Calculated properties

* Na4Ag3Al10Si4(001) surface (I4/mmm, #139): r2SCAN meta-GGA surface energy per unit area 0.3 J m⁻²